First-principles data

With r2SCAN+U, we obtain for SnVO4 in I41md a shear modulus of elasticity of 103 GPa, an elastic modulus (E) of 266 GPa, a Poisson's ratio σ of 0.30, a density ρ of 5.90 g/cm^3, a K of 214 GPa and a universal anisotropy index A^U of 1.4.
With r²SCAN, we obtain for Pt<sub>3</sub>Pd<sub>8</sub>Mg<sub>2</sub> in P-1 a shear modulus of elasticity of 56.6 GPa, an elastic modulus (E) of 153 GPa, a Poisson's ratio σ of 0.35, a density ρ of 12.5 g/cm^3, a K of 175 GPa and a universal anisotropy index A^U of 1.2.
Calculations on Sr3Al8 in Immm with r²SCAN yield a shear modulus of elasticity of 32 GPa and an elastic modulus (E) of 78 GPa.
With r²SCAN, we obtain for Hf<sub>3</sub>MgN<sub>4</sub> in R-3m a shear modulus of elasticity of 157.2 GPa and an elastic modulus (E) of 385 GPa.
With r²SCAN, we obtain for V<sub>3</sub>SiN in Cmcm a shear modulus of elasticity of 120 GPa and an elastic modulus (E) of 308 GPa.
Calculations on AuAsF<sub>6</sub> in Ia-3 with r²SCAN yield a shear modulus of elasticity of 4.7 GPa, an elastic modulus (E) of 13.5 GPa, a Poisson's ratio σ of 0.44, a density ρ of 5.97 g/cm^3, a K of 40.8 GPa and a universal anisotropy index A^U of 7.1.
Calculations on Zn<sub>4</sub>Mg<sub>7</sub>Ca<sub>3</sub> in C2/m with r²SCAN yield a shear modulus of elasticity of 14.9 GPa, an elastic modulus (E) of 39.6 GPa, a Poisson's ratio σ of 0.33, a density ρ of 2.81 g/cm^3, a K of 38.9 GPa and a universal anisotropy index A^U of 5.8.
Calculations on IrY<sub>2</sub>CaO<sub>6</sub> in P2<sub>1</sub>/c with r²SCAN yield a shear modulus of elasticity of 44.4 GPa, an elastic modulus (E) of 121 GPa, a Poisson's ratio σ of 0.36, a density ρ of 6.66 g/cm^3, a K of 143 GPa and a universal anisotropy index A^U of 0.86.
With r²SCAN, we obtain for RuNiNp in Imma a shear modulus of elasticity of 46 GPa and an elastic modulus (E) of 126 GPa.
Calculations on Mo<sub>3</sub>Ti in Immm with r²SCAN yield a shear modulus of elasticity of 86 GPa and an elastic modulus (E) of 230 GPa.
Calculations on AuLaBa in I4mm with r²SCAN yield a shear modulus of elasticity of 12.6 GPa, an elastic modulus (E) of 33.2 GPa, a Poisson's ratio σ of 0.32, a density ρ of 7.06 g/cm^3, a K of 30.1 GPa and a universal anisotropy index A^U of 0.42.
With r²SCAN, we obtain for Ga<sub>6</sub>IrNiBa<sub>2</sub> in R-3m a shear modulus of elasticity of 37.3 GPa, an elastic modulus (E) of 96.4 GPa, a Poisson's ratio σ of 0.29, a density ρ of 7.28 g/cm^3, a K of 77.9 GPa and a universal anisotropy index A^U of 1.5.
With r²SCAN, we obtain for RhNiCaGe<sub>2</sub> in I-4m2 a shear modulus of elasticity of 47.3 GPa, an elastic modulus (E) of 123 GPa, a Poisson's ratio σ of 0.30, a density ρ of 6.73 g/cm^3, a K of 102 GPa and a universal anisotropy index A^U of 0.31.
With r²SCAN, we obtain for TiO<sub>2</sub> in Pn-3m a shear modulus of elasticity of 41 GPa and an elastic modulus (E) of 114 GPa. In the lab, TiO2 (phase not stated) shows a shear modulus of 111 GPa and a Young's modulus of 283 GPa (298 K, isotropic average from single-crystal elastic constants).
With r²SCAN, we obtain for Pb2Zn3(PO4)2(TeO3)2 in P21/c a shear modulus of elasticity of 30.4 GPa, an elastic modulus (E) of 79.5 GPa, a Poisson's ratio σ of 0.31, a density ρ of 6.03 g/cm^3, a K of 65.5 GPa and a universal anisotropy index A^U of 0.40. When Pb2Zn3(PO4)2(TeO3)2 (monoclinic) is measured, the density is 6.003 g/cm³ (calculated from X-ray cell).
Calculations on SrCo2V2O8 in I41cd with r2SCAN+U yield a shear modulus of elasticity of 45.3 GPa, an elastic modulus (E) of 117 GPa, a Poisson's ratio σ of 0.29, a density ρ of 4.55 g/cm^3, a K of 93.9 GPa and a universal anisotropy index A^U of 0.02.